First-principles data

Q: What does DFT-r2SCAN give for La₃Co₄P₄ (#71)?
A: The ρλ figure of merit along the worst transport axis is 28.2 ×10⁻¹⁶ Ω m².

Q: What does DFT-HSE06 give for Cd4ZnSe5 (R3m)?
A: The calculated band-gap energy is 1.54 eV.

Task: estimate the r2SCAN with HSE06 band edges result for the gallium vacancy (VGa) in Ca₅Ga₂As₆ (#55) (in the growth that favours it most) (remark: further charges may be stable).
Answer: charge-state -3 formation energy (E_F at the VB maximum) 2.85 eV

Q: What does DFT-HSE06 give for the bismuth self-interstitial (Biᵢ) in Bi₂₅GaO₃₉ (#1)?
A: The transition level ε(+3/+1) measured from the VBM is 2.58 eV and the transition level ε(+3/+1) measured down from the CBM is 0.84 eV.

Q: What does r2SCAN + SOC give for hole-type charge carriers in USb₂O₆ (#12) (remark: The undoped crystal's own electrons and holes change the coefficient by 10 μV/K or more up to 10¹⁸ per cm³ at 900 K, and the second set's often at heavier doping and lower temperature too. Those values hang on the gap, and on giving electrons and holes the same relaxation time. r2SCAN usually makes a gap too narrow. HSE06 gives these bands a gap of 2.43 eV)?
A: The (PF/τ)_max (300 K) is 4.5 ×10¹⁰ W/(m K² s), the (PF/τ)_max (600 K) is 12 ×10¹⁰ W/(m K² s) and the (PF/τ)_max (900 K) is 20 ×10¹⁰ W/(m K² s).

Task: estimate the DFT-HSE06 result for YFe(AsO₄)₂ (#119).
Answer: high-frequency relative permittivity 3.99, refractive index (RI) 2.00, n_max − n_min 0.202, sub-gap reflectivity R 0.111 and electronic polarizability 17.2 Å³ per formula unit

Task: estimate the r2SCAN + SOC result for ScZrMnNi3 (R3m).
Answer: anisotropy constant K -0.56 MJ/m³, MCA energy -0.30 meV per magnetic atom and spin magnetization μ₀M 0.42 T

Task: estimate the r2SCAN+rVV10 result for Rb₂KTlCl₄ (#10).
Answer: density of states effective mass for electrons 0.73 m₀, conduction-band effective DOS at 300 K 1.6e+19 cm^-3, energy separation to the next conduction band 0.77 eV, hole effective mass 3.9 m₀, hole DOS effective mass 5.9 m₀ and N_v at 300 K 3.6e+20 cm^-3

Task: estimate the DFT-r2SCAN result for Sc₃Fe₇B₂ (#166).
Answer: maximum atomic magnetic moment μ_max 2.62 Bohr magnetons, saturation magnetization 0.97 T, spin polarization ratio at the Fermi energy (absolute value) 4 % and energy of the lowest non-ferromagnetic order relative to the ferromagnetic state 20 meV per magnetic atom

Task: estimate the DFT-r2SCAN result for KNaPdH₄ (#119).
Answer: minimum Pd–H interatomic distance 1.64 angstrom, minimum K–H interatomic distance 2.69 angstrom and minimum Na–H interatomic distance 2.69 angstrom

Task: estimate the DFT-r2SCAN result for Pd₆AlGe (#123).
Answer: D(E_F) 0.69 per eV per atom

Q: What does DFT-r2SCAN give for Ag5ClF4 (I4/m)?
A: The 4d-projected electron count per Ag site in the occupied bands is 9.9, the centre of gravity of the occupied Ag 4d states with respect to the top of the valence band is -1.67 eV, the 3p-projected electron count per Cl site in the occupied bands is 5.5, the centre of gravity of the occupied Cl 3p states with respect to the top of the valence band is -4.08 eV, the 2p-projected electron count per F site in the occupied bands is 5.7 and the centre of gravity of the occupied F 2p states with respect to the top of the valence band is -4.01 eV.

Task: estimate the DFT-r2SCAN result for LaMg₂PtSn (#107).
Answer: interband contribution to ε_2 at 0.5 eV 30, interband contribution to ε_2 at 0.75 eV 20, interband contribution to ε_2 at 1 eV 25, interband contribution to ε_2 at 1.25 eV 24, interband contribution to ε_2 at 1.5 eV 33 and interband contribution to ε_2 at 2 eV 16

Q: What does r2SCAN+U+rVV10 give for CsTlCuCl₄ (#11)?
A: The mean Bader effective charge Q_B of Cs is 0.88 e, the mean Bader effective charge Q_B of Tl is 0.75 e, the mean Bader effective charge Q_B of Cu is 0.96 e and the mean Bader effective charge Q_B of Cl is -0.65 e.

Task: estimate the r2SCAN+rVV10 result for Sr₃TaP₃O (#62).
Answer: root-mean-square displacement of Sr along one axis at 298 K 0.099 angstrom, root-mean-square displacement of Ta along one axis at 298 K 0.078 angstrom, root-mean-square displacement of P along one axis at 298 K 0.099 angstrom and root-mean-square displacement of O along one axis at 298 K 0.093 angstrom

Q: What does DFT-r2SCAN give for Dy₃GaO₆ (#36) (at 600 K)?
A: The frequency at 50% cumulative lattice thermal conductivity is 53 cm^-1 and the frequency at 90% cumulative lattice thermal conductivity is 150 cm^-1.